compound	space group	system	method	remark	result
BaPd$_2$SnSb	No. 129	(100) facet, 9.3 Å thick film	HISS	doubtful: it includes the strain energy of another functional's geometry	surface formation energy 0.8 J m⁻²
C$_{10}$H$_{20}$CaN$_2$O$_8$S$_2$	No. 2	-	r2SCAN+rVV10 shifted to the HSE06 gap	-	principal refractive index at 589 nm (axis inclined 43° to c) 1.57; n(589 nm) at 37° from the a axis 1.63; principal refractive index at 589 nm (46° from b) 1.66